Simulation summary

We ran r2SCAN meta-GGA on HfTi2Ga (No. 63) and found that its bulk modulus K is 120 GPa.
When TiMo (Cmmm) is calculated with DFT (PBEsol), the bulk modulus K is 190 GPa.